Simulation summary

RbKNa2Bi2Si2O7(CO3)2(001) in P2, against: Si by r2SCAN+rVV10 -> surface ionization potential (semilocal DFT) 4.15 eV, surface electron affinity χ from a semilocal functional 0.43 eV
Cd7S6Cl2(001) in P-4m2 by r2SCAN+rVV10 -> surface ionization potential (semilocal DFT) 7.22 eV, surface electron affinity χ from a semilocal functional 5.48 eV
CsMgAs(001) in P4/nmm by r2SCAN+rVV10 -> surface ionization potential (semilocal DFT) 1.57 eV, surface electron affinity χ from a semilocal functional 0.09 eV
Mg2ZnSeS2(110) in Cmc2_1, atoms: as cut, against: water by r2SCAN+rVV10 -> surface ionization potential (semilocal DFT) 5.76 eV, surface electron affinity χ from a semilocal functional 2.40 eV, E_CBM − E(H⁺/H₂) at pH 7 (semilocal functional, vacuum energy scale) 1.63 eV, VBM depth below the O₂/H₂O level at pH 7 (semi-local functional) 0.51 eV, lesser of the H₂ and O₂ evolution margins in neutral water without hybrid-functional correction 0.51 eV